DFT results

We ran AM05+SOC on tetragonal As₂BaFe₂ (I4/mmm) and found that its density of states within about 0.2 eV of the Fermi level is 0.660 states/eV per atom. When TiAg2Al (P4mm) is calculated with r2SCAN, the density of states within about 0.2 eV of the Fermi level is 0.552 states/eV per atom, the mean Fermi velocity is 4.301 10⁵ m/s, the shear modulus (Hill average) is 47.45 GPa, the Young's modulus (Hill average) is 125.0 GPa, the elastic constant C11 is 183.3 GPa and the elastic constant C12 is 68.75 GPa. We ran PBEsol on Na (Im-3m) (+4.5% shear strain between [110] and [001]) and found that its density of states within about 0.2 eV of the Fermi level is 0.460 states/eV per atom, its mean Fermi velocity is 10.69 10⁵ m/s, its Drude plasma energy (mean over directions) is 6.040 eV, its resistivity times mean free path, ρλ (mean over directions) is 13.93 10⁻¹⁶ Ω m², its energy relative to the unstrained cell is 0.698 meV/atom and its shear stress is 0.207 GPa. In experiments on unstrained Na (Im-3m), the plasma energy is 5.91 eV (from optical plasma edge, core polarisation neglected). We ran r2SCAN on B2 AuZn and found that its density of states within about 0.2 eV of the Fermi level is 0.213 states/eV per atom, its Drude plasma energy (mean over directions) is 9.691 eV and its resistivity times mean free path, ρλ (mean over directions) is 8.207 10⁻¹⁶ Ω m².